formula  space group  functional  remark  result
O$_2$SnZn  #99  PBEsol+D3(BJ)  -  lowest optical-branch frequency at the BZ center (negative for an imaginary mode) 147.5 cm⁻¹
AuPSi  #160  HSE06  -  calculated direct band gap 1.58 eV
CaPb$_2$PtSr$_4$  #69  r2SCAN  -  max. atomic moment 0.02 μB; μ_0M_s 0.02 T; magnitude of the spin polarisation P at the Fermi energy 33 %; lowest energy among non-FM spin configurations, referenced to FM 5 meV per magnetic atom
CrCsCuSe$_3$  #63  r2SCAN  the magnetic order is undecided  net magnetization 0.40 μB per atom